DFT results

r2SCAN gives CaZn<sub>2</sub>In [Fm-3m, No. 225] a conventional cell volume (16 atoms) of 323.7 Å³.
r2SCAN gives ZrNb [P4/nmm, No. 129] a cell volume V (4 atoms) of 82.42 Å³ and a volume per atom of 20.61 Å³.
r2SCAN gives Zr<sub>3</sub>As [I4/mmm, No. 139] a cell volume (Z = 2) of 165.0 Å³.
r²SCAN+rVV10 gives strontianite (SrCO<sub>3</sub>) [Pnma, No. 62] a unit-cell volume (20 atoms) of 253.4 Å³.